Computed values

[r²SCAN with HSE06 band edges] zinc-blende silicon carbide, germanium on the carbon site (remark: further charges may be stable): charge-state transition level (0/+1) referenced to the VBM = 0.67 eV, donor ionization energy (0/+1) = 1.56 eV
[r2SCAN] Pd2Ag4Au5 (space group C2/m): resistivity × MFP, worst axis = 18.3 ×10⁻¹⁶ Ω m²
[r2SCAN] Hf₈Pd₃In intermetallic (space group P4/mmm): density of states at the Fermi level = 0.66 per eV per atom
[r²SCAN+rVV10] Ga₂TeSeS (space group Cc): calculated minimum vertical band gap in the presence of SOC = 1.38 eV
[r2SCAN] Sr₂Ir₃PtSi₄ (strontium iridium platinum silicide) (space group P4̄m2): wavelength of the reflectance dip = 480 nm, reflectivity at the bottom of the spectral dip = 43 %
[r2SCAN] aluminum diboride (space group P6/mmm): ratio of absorption cross-section to particle volume for a small sphere suspended in water at wavelengths of 400 to 700 nm = 36 μm²/μm³, ratio of absorption cross-section to particle volume for a small sphere suspended in water at wavelengths of 700 to 1350 nm = 1.9 μm²/μm³
[GFN1-xTB (tight binding)] c-titanium disulfide: lowest zone-centre optic mode frequency (negative when imaginary) = 23.27 cm-1
[r²SCAN + SOC] MnSnF6 (space group R-3): MAE density = 0.013 MJ/m³, magnetocrystalline anisotropy (MCA) = 0.0095 meV per magnetic atom
[the RPA on the spins' coupling (on r²SCAN+U's orbitals)] hohmannite (Fe₂O(SO₄)₂·8H₂O): RPA energy gain of ferromagnetic over antiparallel alignment = -117 meV per magnetic atom, RPA cation–anion–cation exchange constant = -58.7 meV
[HSE06] CsMnF₄·2H₂O (space group C2/c): calculated Eg^dir = 4.11 eV
[r2SCAN] SrCaRh intermetallic (space group Cmce): local magnetic moment on Rh = 0.05 μ_B
[N12] CaTiIrIn intermetallic (space group F4̄3m): effective mass of electrons = 1.29 mₑ